In3 O2 Sr9 (P-3), Ga_In (site 1 of 2), sublattice concentration 1/9 by PET-MAD-S 1.6 (machine-learned potential) => substitution energy E_sub 0.51 eV
W2C (Pbcn), Mo substituting for W, 1 in 16 by r2SCAN+rVV10 => substitution energy E_sub -0.24 eV
Cd1 Mg3 S6 Zn2 (Cm), Al_Mg (site 1 of 3), sublattice concentration 1/9 by HSE06 (remark: doubtful: it includes the strain energy of another functional's geometry) => substitution energy E_sub 2.46 eV
Ag1 Mg4 Sc3 (P4/mmm), Cd_Sc (14-fold site), sublattice concentration 1/12 by SevenNet-0 (machine-learned potential) => substitution energy E_sub -0.27 eV